[DFT-r2SCAN] MnPt6Cu5 (P2/m): ΔE_hull = 16 meV atom⁻¹, cohesive energy per atom = 5.00 eV per atom, density of states at the Fermi energy = 0.49 per eV per atom, γ_band = 13.9 mJ/(mol K²), density = 15.62 g/cm3, ΔE_f with SOC = -0.254 eV per atom